DFT results

crystal, symmetry, case, method, Seebeck coefficient S at room temperature and doping concentration 1e+18 cm⁻³ [μV K⁻¹], Seebeck coefficient S at room temperature and doping concentration 1e+19 cm⁻³ [μV K⁻¹], Seebeck coefficient S at room temperature and doping concentration 1e+20 cm⁻³ [μV K⁻¹], Seebeck coefficient S at room temperature and doping concentration 1e+21 cm⁻³ [μV K⁻¹]
BeCdTe₂, Cm, n-type carriers, r2SCAN+SOC, -491, -307, -148, -50